Computed values

β-Al0.5Ga1.5O3/β-Al0.5In0.25Ga1.25O3 on a (−201) β-Al0.5In0.25Ga1.25O3 substrate by a dielectric-dependent hybrid+SOC (remark: this method failed a lab check: barrier for holes) -> hole barrier from the first layer into the second -0.147 eV
Fm-3m TiN(100) on P63mc BeO(10-10) by r2SCAN+rVV10 -> shortest distance across 2.02 Å, interface dipole -0.517 eV
YBi2O4Br [#123] by r2SCAN+SOC -> valence spin splitting 0.00 meV, valence spin splitting coefficient α 0.00 eV Å, conduction spin splitting 0.00 meV, conduction spin splitting coefficient α 0.00 eV Å
Rb2SmHoTe4 [#10] by r2SCAN+rVV10 -> nearest neighbours (Ho–Te) 3.09 Å, nearest neighbours (Sm–Te) 3.14 Å, nearest neighbours (Rb–Te) 3.59 Å
NdNi2B2C [#139] by DFT (r2SCAN) -> elastic constant (C11) 300 GPa, elastic constant (C12) 122 GPa, elastic constant (C13) 140 GPa, elastic constant (C33) 253 GPa, elastic constant (C44) 65.1 GPa, elastic constant (C66) 125 GPa
BaNiO2 [#63], temp. 300 K by r2SCAN+U -> frequency below which heat is carried (50%) 188 cm-1, frequency below which heat is carried (90%) 390 cm-1
Ta2MoGe2Si4(001) slab [#5], 19.8 Å thick film by r2SCAN+SOC -> work function 4.18 eV
FeSnF4 [#2] by r2SCAN+U -> nearest neighbours (Fe–F) 1.97 Å, nearest neighbours (Sn–F) 2.12 Å
Zn0.875Cd0.0625Mg0.0625S/Al0.0625Ga0.9375P on a (110) Al0.0625Ga0.9375P substrate by HSE06+SOC (remark: this method failed a lab check: barrier for electrons) -> electron barrier from the first layer into the second 0.101 eV
HfTiGe2O8 [#82], P = 2 GPa by DFT (r2SCAN) -> lowest optical phonon at the zone centre (negative if imaginary) 152.0 cm⁻¹, mean electronic relative permittivity 5.151, long-wavelength refractive index (mean over directions) 2.270, birefringence (extraordinary less ordinary index) -0.088
Ag2Sc2TiS6 [#162], free holes by HSE06+SOC -> highest power factor over relaxation time (with a coefficient of at least 100 microvolt per K, 300 K) 27 ×10¹⁰ W/(m K² s)
GaCr3VTe8 [R3m] by r2SCAN+SOC -> magnetic anisotropy constant 1.87 MJ/m³, magnetic anisotropy energy 1.0 meV per magnetic atom, magnetic anisotropy field 14 T, magnetic hardness parameter 4.57, bound on the energy product 22 kJ/m³, spin magnetisation 0.34 T
FrTa(PO4)2 [#12] by DFT (r2SCAN) -> field gradient Vzz (P) -5.45 ×10²¹ V/m², field gradient's asymmetry (P) 0.12
C6H16In2N2Se5 [C2/c] by r2SCAN+rVV10 -> formation energy -0.30 eV per atom
Ho2Zn17 [#194] by DFT (r2SCAN) -> electrons per atom (filled shells, Ho 5d) 3.2, band centre from the Fermi level (filled shells, Ho 5d) -2.19 eV, electrons per atom (filled shells, Zn 3d) 10, band centre from the Fermi level (filled shells, Zn 3d) -7.80 eV
Ti2Fe3Ir [#194] by DFT (r2SCAN) -> field gradient Vzz (Ti) 0.45 ×10²¹ V/m², field gradient's asymmetry (Ti) 0.00, quadrupole coupling size (Ti) 2.70 MHz, highest NQR line (Ti) 0.579 MHz, field gradient Vzz (Fe) -5.14 ×10²¹ V/m², field gradient's asymmetry (Fe) 0.85